Calculated properties

Compound; Symmetry; Method; Remark; Net moment [μB/atom]; observed
ordered RaTe₀.₅Se₀.₅; R-3m; r²SCAN+rVV10; -; 0.00; -
SrAuF; P4/nmm; PBE0; -; 0.00; -
Cd₂OBr₂; I-4m2; DFT-r2SCAN; -; 0.00; -
MgOsIr2; Imm2; DFT-r2SCAN; -; 0.00; -
LiNbSe₂; P31m; DFT-r2SCAN; -; 0.00; -
Ag₂PdCl₆; Fm-3m; r²SCAN+rVV10; -; 0.00; -
V₃SeCl₇; P3m1; r²SCAN+U+rVV10; -; 0.00; -
SrIn₂As₂; P6₃/mmc; DFT-PBE; -; 0.00; -
CoRh₃O₆; P2₁; DFT-r2SCAN; -; 0.00; -
PtSc₆Cl₁₀; P-1; r²SCAN+rVV10; -; 0.00; -
Heusler Co₂VSn; -; DFT-r2SCAN; -; 0.75; saturation moment per atom = 0.302 μB (L2_1 Heusler)
CuBr₂Cl₄; C2/m; DFT-PBE; -; 0.00; -
Sr₆ZnH₁₂Br₂; P-3; DFT-r2SCAN; -; 0.00; -
Ba3Tm4O9; R32; DFT-r2SCAN; 4f moments left out; 0.00; -
RbAsSe₂; Pbcm; r²SCAN+rVV10; -; 0.00; -
NaHSe (sodium hydrogen selenide); Pmn2₁; DFT-r2SCAN; -; 0.00; -